Calculated properties

formula & symmetry & system & method & remark & result \\
\hline
Y6SbAs2Se3 & C2/m, no. 12 & - & r²SCAN+rVV10 & - & width of the hyperbolic frequency range 0.00 eV; average interband contribution to Im(ε) in the 800–2500 nm range 5.4 \\
Na2SrMgBi2 & Pmc21 & - & r²SCAN+rVV10 & - & rms displacement u_rms of Mg along [100] at T = 298 K 0.121 Å; square root of the b-axis mean-square displacement of Mg at 298 K 0.129 Å; root-mean-square displacement of magnesium along the c axis at 298 K 0.132 Å; rms displacement u_rms of Bi along [100] at T = 298 K 0.115 Å; square root of the b-axis mean-square displacement of Bi at 298 K 0.117 Å; root-mean-square displacement of bismuth along the c axis at 298 K 0.117 Å \\
YPd6Au5 & Cmmm, no. 65 & - & r2SCAN meta-GGA & - & real part ε1 of the complex permittivity for 633 nm light -1.8; imaginary part of the dielectric function at 633 nm 21 \\
Sr2Ru3B5 & C2, no. 5 & - & r2SCAN meta-GGA & - & ε2 at 0.5 eV excluding the intraband (Drude) term 20; ε2 at 0.75 eV excluding the intraband (Drude) term 23; ε2 at 1 eV excluding the intraband (Drude) term 18; ε2 at 1.25 eV excluding the intraband (Drude) term 15; ε2 at 1.5 eV excluding the intraband (Drude) term 12; ε2 at 2 eV excluding the intraband (Drude) term 12 \\
Ba2Ga2SiO7 & P2_1, no. 4 & hole transport & HSE06 with spin–orbit coupling & The holes are so heavy that they may hop rather than move in bands, which the calculation assumes & maximum PF/τ at 300 K 7.1 ×10¹⁰ W/(m K² s); maximum PF/τ at 600 K 6.4 ×10¹⁰ W/(m K² s); maximum PF/τ at 900 K 5.4 ×10¹⁰ W/(m K² s) \\
Na2ThSb2 & P-3m1 & +1.5% shear strain between [1-100] and [11-20] & HSE06 hybrid DFT & doubtful & electron band mass 0.55 mₑ \\
MnNb4Te8 & P6_3/mmc, no. 194 & - & r²SCAN+rVV10 & - & E_form -0.6 eV atom⁻¹ \\
P42/mnm MoO2(001) on P42/nmc ZrO2(001) & - & - & r²SCAN+rVV10 & this method failed a lab check: work of separation & ideal work of separation (W_sep) 2.88 J m-2 \\